At the r2SCAN+rVV10 level, La2FeS4 in C2/m shows a cell volume (42 atoms) of 979.9 Å³ and a volume per atom of 23.33 Å³. According to r2SCAN, Ba4CuNiF12 in C2/m has a unit cell volume of 533.8 Å³ and a number of atoms in the cell of 36. According to r2SCAN, ordered Mg0.4Cd0.6Te in R-3m has a unit-cell volume (hexagonal axes) of 825.0 Å³ and a number of atoms in the cell of 30. According to HSE06, Mg2InHf3Ir6 in Immm has a cell volume V (24 atoms) of 389.8 Å³. According to r2SCAN, Ga2NSb in R3m has a volume of the unit cell (hexagonal axes) of 230.5 Å³ and a number of formula units Z of 3. According to PBE+U, P2V2O7 in P21/c has a cell volume of 255.2 Å³ and a number of atoms in the cell of 22. According to MACE-MPA-0 (machine-learned potential), Ti4ZnC2P in P-6m2 has a conventional cell volume of 104.8 Å³, a number of formula units Z of 1 and a volume per atom of 13.10 Å³. According to rSCAN, ordered Sn0.5Si0.5C in P3m1 has a unit-cell volume of 104.7 Å³, a number of atoms in the cell of 8 and a volume per atom of 13.09 Å³. According to PET-OMAD-S (machine-learned potential), MgCdC12 in P6/mmm has a volume of the conventional unit cell of 178.0 Å³ and a number of formula units Z of 1. According to r2SCAN, YScSeS in Pm has a unit cell volume of 167.5 Å³ and a number of formula units Z of 2. At the r2SCAN level, BiCuSeO in P4/nmm shows a unit cell volume of 138.3 Å³ and a number of atoms in the cell of 8. At the PBE level, LiCu2 in P-3m1 shows a volume of the conventional unit cell of 37.69 Å³ and a number of formula units Z of 1. According to r2SCAN, MgAuF5 in P-1 has a volume of the conventional unit cell (7 atoms) of 94.32 Å³. According to MACE-MPA-0 (machine-learned potential), rhombohedral B13N2 has a conventional cell volume (hexagonal axes) of 318.7 Å³ and a number of formula units Z of 3. At the LDA level, In6GaAs7 in R3m shows a volume of the unit cell (hexagonal axes) of 1131 Å³ and a number of atoms in the cell of 42. According to PET-OMAD-S+D3(BJ) (machine-learned potential), ordered W0.75Mo0.25S2 in Pmm2 has a cell volume (12 atoms) of 197.6 Å³. At the r2SCAN level, InGaCuO4 in Cm shows a unit cell volume of 162.5 Å³, a number of formula units Z of 2 and a volume per atom of 11.60 Å³. According to r2SCAN+rVV10, RbSn2Cl5 in I4/mcm has a cell volume V (Z = 4) of 897.3 Å³. At the r2SCAN+rVV10 level, PbHgF3 in I4/mmm shows a unit cell volume of 331.2 Å³ and a number of atoms in the cell of 20. At the PET-OMAD-S (machine-learned potential) level, Ge7C in C2/m shows a volume of the unit cell (Z = 4) of 630.4 Å³ and a volume per atom of 19.70 Å³. According to PBEsol, Ga3AlN4 in P3m1 has a unit cell volume of 178.2 Å³ and a number of formula units Z of 2. According to PBEsol, YAlSe3 in R-3c has a cell volume V (hexagonal axes, 30 atoms) of 668.4 Å³ and a volume per atom of 22.28 Å³. At the r2SCAN level, Rh3CuZn2 in Cmmm shows a unit-cell volume (24 atoms) of 314.9 Å³. At the HSE06+D3 level, CeOBr2 in P6_3/mmc shows a conventional cell volume of 178.3 Å³ and a number of formula units Z of 2.